Simulation summary

Crystal & Symmetry & Functional & Remark & Result \\
\hline
LiSr$_{2}$PdH$_{6}$ & #123 & r2SCAN meta-GGA & - & volume of the conventional unit cell 223.0 Å³; number of formula units Z 2 \\
Hf$_{2}$ReN$_{2}$ & #139 & r2SCAN meta-GGA & - & conventional cell volume 124.3 Å³; number of atoms in the cell 10; volume per atom 12.43 Å³ \\
21R-SiC & R3m & PET-OMat-S+D3(BJ) (machine-learned potential) & - & unit cell volume (hexagonal axes, Z = 21) 431.0 Å³; volume per atom 10.26 Å³ \\
Cs2Na2SeTe & P4mm & DFT-LDA & - & unit cell volume (6 atoms) 202.4 Å³ \\
TaV$_{3}$Pt$_{4}$Al$_{4}$ & #215 & DFT (PBEsol) & - & cell volume V (Z = 1) 203.3 Å³ \\
TiFePd2 & I4/mmm & SevenNet-l3i5 (machine-learned potential) & - & cell volume V (Z = 2) 114.8 Å³; volume per atom 14.35 Å³ \\
Ac3Ru4Ge13 & Pm-3n & r2SCAN meta-GGA & - & conventional cell volume (Z = 2) 803.2 Å³ \\
CuIn$_{4}$AlSe$_{8}$ & #111 & PET-OMAD-S (machine-learned potential) & - & conventional cell volume 372.5 Å³; number of formula units Z 1 \\
CsCrOF$_{2}$ & #63 & r2SCAN+rVV10 & - & volume of the unit cell (Z = 4) 344.0 Å³ \\
LaPd$_{2}$Si$_{2}$ & #139 & PET-MAD-S 1.6 (machine-learned potential) & - & unit cell volume (10 atoms) 181.8 Å³ \\
GaSbSe2Te & R3m & PBE+D3(BJ) & - & unit-cell volume (hexagonal axes) 379.9 Å³; number of formula units Z 3 \\
Hf$_{2}$ZrS$_{3}$Se$_{3}$ & #8 & HSE06+D3 & - & conventional cell volume (18 atoms) 439.5 Å³; volume per atom 24.42 Å³ \\
Sn$_{2}$Si$_{3}$C$_{4}$Ge & #156 & PET-OMat-S (machine-learned potential) & - & cell volume 147.3 Å³; number of atoms in the cell 10 \\
cubic BaTiO$_{3}$ & #221 & DFT (PBEsol) & - & volume of the conventional unit cell 63.20 Å³; number of atoms in the cell 5 \\
MnZn2CoSe4 & P-42m & r2SCAN meta-GGA & doubtful: the cells may be in different spin or electronic states, so their differences needn't come from the stated change & unit cell volume 185.4 Å³; number of atoms in the cell 8; volume per atom 23.17 Å³ \\
NaFe$_{2}$OF$_{5}$ & #26 & r2SCAN+U & - & cell volume 221.0 Å³; number of atoms in the cell 18 \\